* LiHgGaF6 (lithium mercury gallium fluoride) (space group #163): r2SCAN electrons per atom (filled shells, F 2p) 5.7, band centre from the valence band top (filled shells, F 2p) -2.25 eV
* Ba5B4O10F2 (space group C2/c): r2SCAN rms displacement at 298 K (Ba, a) 0.104 Å, rms displacement at 298 K (Ba, b) 0.093 Å, rms displacement at 298 K (Ba, c) 0.105 Å, rms displacement at 298 K (B, a) 0.092 Å, rms displacement at 298 K (B, b) 0.092 Å, rms displacement at 298 K (B, c) 0.098 Å
* Sc6RhAg intermetallic (space group #139): r2SCAN mean Bader charge (Rh) -2.44 e, mean Bader charge (Ag) -1.78 e
* Pm-3m Ti3AlC(110) on P-1 Te3SeO8(001): r²SCAN+rVV10 with HSE06 band edges (remark: this method failed a lab check: a barrier's change between two metals on one substrate) electron barrier 1.23 eV, hole barrier 2.69 eV
* Nb4GeSiN2 (space group #187): PET-OMAD-S (machine-learned potential) (remark: without LO-TO splitting) highest zone-center phonon 518 cm-1
* TaW2NbP4 (space group P-6m2): HSE06 (remark: doubtful: it includes the strain energy of another functional's geometry) formation energy -0.79 eV/atom
* Rb2CdZn5O7 (rubidium cadmium zinc oxide) (space group #31), start: r²SCAN: G0W0@r²SCAN least direct gap by G0W0 from r2SCAN 2.67 eV, excess of the least direct gap over the band gap by G0W0 from r2SCAN 0.00 eV
* ScAsTe3 (space group #160): HSE06+D3 volume 26.7 Å³/atom
* BaCa2(AsO4)2 (space group #148): r2SCAN magnetic moment 0.00 μB/atom
* TlSbP2S6 (space group #4), H at an interstitial site (H_i): r²SCAN+rVV10 with HSE06 band edges (remark: further charges may be stable) transition level above valence band (+3/+1) 0.03 eV, transition level below conduction band (+3/+1) 2.61 eV, transition level above valence band (+1/-1) 1.55 eV, transition level below conduction band (+1/-1) 1.09 eV
* Li3DyHo2Te6 (lithium dysprosium holmium telluride) (space group #12): HSE06 (remark: 4f levels left out) calculated least direct gap 2.23 eV, calculated band gap with spin-orbit coupling 1.25 eV, calculated least direct gap with spin-orbit coupling 2.11 eV
* Cs2PaF7 (space group C2/c), electrons: HSE06 + spin-orbit coupling (remark: The electrons are so heavy that they may hop rather than move in bands, which the calculation assumes) Seebeck coefficient at 900 K (doping 1e+18 per cm³) -903 μV/K, Seebeck coefficient at 900 K (doping 1e+19 per cm³) -704 μV/K, Seebeck coefficient at 900 K (doping 1e+20 per cm³) -506 μV/K, Seebeck coefficient at 900 K (doping 1e+21 per cm³) -306 μV/K
* AgTi4 intermetallic (space group #139): WC density of states within about 0.2 eV of the Fermi level 1.320 states/eV per atom
* Y2FeRu3 (space group R-3m): r2SCAN electrons per atom (filled shells, Y 4d) 2.1, band centre from the Fermi level (filled shells, Y 4d) -2.23 eV, electrons per atom (filled shells, Fe 3d) 6.6, band centre from the Fermi level (filled shells, Fe 3d) -2.99 eV, electrons per atom (filled shells, Ru 4d) 7.3, band centre from the Fermi level (filled shells, Ru 4d) -2.38 eV
* RbPuVS4 (rubidium plutonium vanadium sulfide) (space group #11): r²SCAN+rVV10 volume 25.7 Å³/atom
* K2MgSnO4 (potassium magnesium tin oxide) (space group #82): HSE06 calculated least direct gap 4.46 eV, density 3.46 g/cm³, energy above competing phases 32 meV/atom
* Sr2SnS5 (strontium tin sulfide) (space group #18): r2SCAN energy above hull 0.0 meV/atom, cohesive energy 4.16 eV/atom, density 3.90 g/cm³, formation energy with spin-orbit coupling -1.458 eV/atom [measured: Sr2SnS5 (orthorhombic): density = 4 g/cm³ (X-ray density)]
* AgCuScCl6 (silver copper scandium chloride) (space group #15): r²SCAN+U field gradient Vzz (Ag) -6.93 ×10²¹ V/m², field gradient's asymmetry (Ag) 0.16, field gradient Vzz (Cu) -15.9 ×10²¹ V/m², field gradient's asymmetry (Cu) 0.00, quadrupole coupling size (Cu) 84.6 MHz, highest NQR line (Cu) 42.3 MHz
* silicon titanium niobium oxide glass (Ti/(Si+Ti+Nb) = 0.3, Nb/(Si+Ti+Nb) = 0.09): r²SCAN+rVV10 (remark: a learned potential made the glass; this method failed its lab check; its conductivities tend to be low) Allen-Feldman thermal conductivity at 300 K 0.828 W/(m K), thermal diffusivity at 300 K 0.454 mm²/s
* MgHgSn2P4 (magnesium mercury tin phosphide) (space group #82), C atom occupying a P lattice site (CP): HSE06 transition level above valence band (0/-1) 0.03 eV, transition level below conduction band (0/-1) 1.32 eV
* Ag4CaBi2 intermetallic (space group #166): PBEsol volume 22.3 Å³/atom
* CuZnS2O8 (space group #12), (001) plane strained biaxially by +2.25%, remaining dimensions unchanged: HISS largest spin moment on one atom 0.846 μB
* La4FeOS6 (space group #8): r2SCAN shear modulus 23.5 GPa, Young's modulus 63.5 GPa, Poisson ratio 0.35, density 4.98 g/cm³, hydrostatic bulk modulus 69.3 GPa, universal anisotropy index 0.50
* CaB2C2 (space group #140), at 600 kelvin: r2SCAN median free path (heat carriers) 9.5 nm, median speed (heat carriers) 6.8 km/s, median lifetime (heat carriers) 1.7 ps